compound; symmetry; method; unscreened plasma energy of free electrons [eV]; least unscreened plasma energy over polarisations [eV]; lowest plasmon [eV]; sunlight absorbed by an opaque piece [%]; daylight through a 10 nm film [%]; width of hyperbolic range [eV]
CaMgRh₂Ge₂ (calcium magnesium rhodium germanide); No. 99; DFT-r2SCAN; 3.73; 3.64; 15.50; 49; 29; 0.00